crystal & symmetry & functional & result \\
\hline
KCuNiSe3 & P21/m & r2SCAN & site moments (Cu) -0.04 μB; site moments (Ni) 0.30 μB \\
CeNa$_{2}$KBr$_{6}$ & R3, #146 & r2SCAN+U & site moments (Ce) 1.01 μB \\
BeGdRbF$_{6}$ & P2$_{1}$/m, #11 & r2SCAN & site moments (Gd) 6.87 μB \\
C$_{12}$H$_{8}$Br$_{2}$N$_{4}$Ni & Pnnm, #58 & r2SCAN+rVV10 & site moments (Ni) 1.55 μB; site moments (Br) 0.12 μB \\
Ag2PbBiF8 & P-1 & r2SCAN & site moments (Ag) 0.32 μB \\
PuFeLi$_{2}$O$_{6}$ & R3, #146 & r2SCAN+U & site moments (Fe) 3.91 μB; site moments (Pu) 1.57 μB \\
AgBa$_{6}$As & P-31c, #163 & r2SCAN & site moments (Ag) -0.09 μB \\
RbCoSbF6 & P3 & r2SCAN+U & site moments (Co) 2.61 μB \\
CeLa$_{2}$Cs$_{3}$Se$_{6}$ & C2/m, #12 & r2SCAN+rVV10 & site moments (Ce) 1.02 μB \\
FeYb$_{2}$S$_{4}$ & Fd-3m, #227 & r2SCAN & site moments (Yb) 0.59 μB; site moments (Fe) 3.68 μB; site moments (S) 0.13 μB \\
ordered Sc$_{3}$In$_{0.75}$Ga$_{0.25}$ & P4/mmm, #123 & r2SCAN & site moments (Ga) -0.09 μB \\
UOIBr & Pc & r2SCAN+rVV10 & site moments (U) 1.58 μB; site moments (O) -0.06 μB \\
BaCoRuO5 & P-1 & r2SCAN+U & site moments (Co) 2.69 μB \\
Cr$_{4}$Cu$_{2}$CaBa$_{4}$F$_{28}$ & C2, #5 & r2SCAN+U & site moments (Cu) -0.79 μB \\
Fe$_{4}$YbBaO$_{7}$ & P2$_{1}$, #4 & r2SCAN+U & site moments (Yb) 0.79 μB \\
AlCs$_{2}$F$_{6}$ & Fm-3m, #225 & r2SCAN & site moments (F) 0.16 μB \\